Computed values

ZrSbAs (Pnnm) / r²SCAN+rVV10 / unit-cell volume (24 atoms): 520.8 Å³
HfWSi2 (Pmc21) / DFT-r2SCAN / unit-cell volume: 123.3 Å³ / number of formula units Z: 2
CdBiO2Cl (Cmcm) / MACE-MPA-0 (machine-learned potential) / unit-cell volume: 383.9 Å³ / number of formula units Z: 4
IrSrSb (P213) / DFT-r2SCAN / unit-cell volume (Z = 4): 329.2 Å³
SrC6 (R-3m) / r²SCAN+SOC / unit-cell volume (hexagonal axes, 21 atoms): 239.8 Å³
V2HgTe4 (C2/m) / r²SCAN+rVV10 / unit-cell volume (14 atoms): 377.9 Å³
LiCuAl2Te4 (I-4) / DFT-PBEsol / unit-cell volume: 447.9 Å³ / number of formula units Z: 2
Cu3RuNb2 (P63/mmc) / DFT-HSE06 / unit-cell volume: 168.9 Å³ / number of formula units Z: 2